Formula, Symmetry, Method, Result
Y4TiAl5, P4/mmm, HSE, unit cell volume (10 atoms) 218.5 Å³; volume per atom 21.85 Å³
LaAu, Pm-3m, r²SCAN, unit cell volume 53.70 Å³; number of formula units Z 1
hexagonal Co2Ge, P63/mmc, GGA-PBE, unit cell volume (Z = 2) 69.36 Å³
TlWCl6, Cm, r²SCAN, unit cell volume (16 atoms) 478.9 Å³